Simulation summary

r2SCAN+rVV10 gives Fe(110) bonded to TaN-ended tungsten carbide-structured TaN(10−11) a separation work of 4.08 J/m^2, a min(W_sep, 2γ_metal) of 4.08 J/m^2, a Young's contact angle of 64 ° and an interface spacing of 1.96 angstrom.

r2SCAN+rVV10 predicts that I4/mmm Pt2Si(112) deposited on Fm-3m NdS(100) has an ideal work of separation (W_sep) of 1.91 J/m^2, a smallest cross-interface atomic separation of 2.97 angstrom and a contact potential difference V_CPD of 2.91 eV.

r2SCAN+rVV10 predicts that F-43m GaSb(110) deposited on Fdd2 Au2O3(010) has an ideal work of separation (W_sep) of 2.68 J/m^2, a smallest cross-interface atomic separation of 1.88 angstrom and an interfacial dipole of -1.83 eV.

r2SCAN+rVV10 predicts that Fm-3m YSb(100) on P4/nmm SnO(001) (remark: this method failed a lab check: work of separation) has an ideal work of separation (W_sep) of 0.33 J/m^2.

r2SCAN+rVV10 predicts that Fd-3m YNi2(100) deposited on Fm-3m SrO(100) (remark: this method failed a lab check: work of separation) has an ideal work of separation (W_sep) of 1.35 J/m^2.

r2SCAN+rVV10 predicts that F-43m NiMnSb(111) deposited on Fm-3m Al(111) has an ideal work of separation (W_sep) of 2.38 J/m^2, a smallest cross-interface atomic separation of 2.53 angstrom and a contact potential difference V_CPD of -0.689 eV.

r2SCAN+rVV10 predicts that R-3m CdCN2(01-12) deposited on Pnna GeAsSe(001) has an ideal work of separation (W_sep) of 0.31 J/m^2, a smallest cross-interface atomic separation of 3.09 angstrom and an interfacial dipole of 0.08 eV.

r2SCAN+rVV10 gives P212121 BeO2H2(101) deposited on R-3c Al2O3(0001) an ideal work of separation (W_sep) of 1.10 J/m^2, a smallest cross-interface atomic separation of 1.76 angstrom and an interfacial dipole of -0.587 eV.

r2SCAN+rVV10 gives TiN(001) bonded to ZrSiO4(101) (remark: this method failed a lab check: a work of adhesion's change between two substrates) a separation work of 1.24 J/m^2, a min(W_sep, 2γ_metal) of 1.24 J/m^2 and a Young's contact angle of 108 °.

r2SCAN+rVV10 predicts that R-3m AgInO2(01-12) deposited on F-43m SiC(110) has an ideal work of separation (W_sep) of 2.48 J/m^2, a smallest cross-interface atomic separation of 1.65 angstrom and an interfacial dipole of -0.849 eV.

r2SCAN+rVV10 gives Cmc21 Sr2Nb2O7(010) deposited on F-43m ZnSe(110) an ideal work of separation (W_sep) of 0.804 J/m^2, a smallest cross-interface atomic separation of 2.08 angstrom and an interfacial dipole of -1.47 eV.

r2SCAN+rVV10 gives F-43m GaAs(111)B on R-3m TlBiTe2(0001) an ideal work of separation (W_sep) of 0.596 J/m^2, a smallest cross-interface atomic separation of 2.68 angstrom and an interfacial dipole of 0.866 eV.

r2SCAN+rVV10 gives Pnma GeSe(100) deposited on Pmn21 AgCu2PS4(010) an ideal work of separation (W_sep) of 0.292 J/m^2, a smallest cross-interface atomic separation of 3.14 angstrom and an interfacial dipole of 0.0300 eV.

r2SCAN+rVV10 gives Ccce AuSn4(001) on P-3m1 NiTe2(0001) an ideal work of separation (W_sep) of 0.77 J/m^2, a smallest cross-interface atomic separation of 3.05 angstrom and a contact potential difference V_CPD of -0.32 eV.

r2SCAN+rVV10 predicts that P63/mmc Nd(0001) deposited on Fm-3m Pt(111) has an ideal work of separation (W_sep) of 4.61 J/m^2, a smallest cross-interface atomic separation of 2.65 angstrom and a contact potential difference V_CPD of -2.50 eV.

r2SCAN+rVV10 predicts that P63mc MoN(10-10) on F-43m SiGe(110) (remark: this method failed a lab check: work of separation) has an ideal work of separation (W_sep) of 2.85 J/m^2.

r2SCAN+rVV10 predicts that P-3m1 PtSe2(0001) deposited on R-3m SrNiF6(11-20) (remark: this method failed a lab check: work of separation) has an ideal work of separation (W_sep) of 0.415 J/m^2.

r2SCAN+rVV10 gives Pnma CaH2(011) deposited on Ia-3 La2O3(110) an ideal work of separation (W_sep) of 1.37 J/m^2, a smallest cross-interface atomic separation of 2.27 angstrom and an interfacial dipole of 1.67 eV.

r2SCAN+rVV10 gives P63/m Ti3Se4(10-10) on Pm-3m YZn(110) an ideal work of separation (W_sep) of 1.97 J/m^2, a smallest cross-interface atomic separation of 2.83 angstrom and a contact potential difference V_CPD of 0.950 eV.

r2SCAN+rVV10 gives C2/c Lu2SiO5(20-1) on I-42d CuGaS2(110) an ideal work of separation (W_sep) of 0.874 J/m^2, a smallest cross-interface atomic separation of 1.84 angstrom and an interfacial dipole of -1.27 eV.

r2SCAN+rVV10 predicts that Pnma YCrO3(100) deposited on Fm-3m K2S(110) has an ideal work of separation (W_sep) of 1.10 J/m^2, a smallest cross-interface atomic separation of 2.52 angstrom and an interfacial dipole of 1.73 eV.

r2SCAN+rVV10 predicts that P41212 SiO2(001) deposited on R3m InSe(0001) has an ideal work of separation (W_sep) of 0.64 J/m^2, a smallest cross-interface atomic separation of 2.09 angstrom and an interfacial dipole of 2.40 eV.

r2SCAN+rVV10 gives I41md NbAs(103) on P63/mmc Ru(10-11), fit 3 an ideal work of separation (W_sep) of 3.73 J/m^2, a smallest cross-interface atomic separation of 2.29 angstrom and a contact potential difference V_CPD of -0.195 eV.

r2SCAN+rVV10 gives P63/mmc AuSn(10-11) deposited on Fm-3m SrS(100) (remark: this method failed a lab check: work of separation) an ideal work of separation (W_sep) of 0.771 J/m^2.

r2SCAN+rVV10 predicts that Pm-3n V3Sn(100) deposited on Fm-3m NaH(100) (remark: this method failed a lab check: work of separation) has an ideal work of separation (W_sep) of 1.19 J/m^2.

r2SCAN+rVV10 gives Pm-3m LaSn3(110) deposited on Cmcm Nb2B3(010) an ideal work of separation (W_sep) of 2.91 J/m^2, a smallest cross-interface atomic separation of 2.56 angstrom and a contact potential difference V_CPD of 0.0436 eV.

r2SCAN+rVV10 predicts that Fm-3m SrF2(110) deposited on P4mm BaTiO3(110) has an ideal work of separation (W_sep) of 0.91 J/m^2, a smallest cross-interface atomic separation of 2.40 angstrom and an interfacial dipole of -1.43 eV.

r2SCAN+rVV10 gives P63/mmc Mo2GaC(0001) deposited on Ibam SiS2(100) (remark: this method failed a lab check: work of separation) an ideal work of separation (W_sep) of 2.25 J/m^2.

r2SCAN+rVV10 predicts that Sb(0001) bonded to YVO4(100) (remark: this method failed a lab check: a work of adhesion's change between two substrates) has a separation work of 0.32 J/m^2 and a min(W_sep, 2γ_metal) of 0.32 J/m^2.

r2SCAN+rVV10 predicts that F-43m ZnTe(100) deposited on R-3c TeO3(12-32) has an ideal work of separation (W_sep) of 1.25 J/m^2, a smallest cross-interface atomic separation of 1.87 angstrom and an interfacial dipole of -1.68 eV.